Simulation summary

With r2SCAN, we obtain for Zr3Rh3Sn2Bi (Imm2) a cell volume of 385.9 Å³ and a number of formula units Z of 2.

Calculations on Pb$_{3}$SeTe$_{5}$Zn$_{3}$ (P2/m) with LDA yield a cell volume (Z = 1) of 320.6 Å³ and a volume per atom of 26.72 Å³.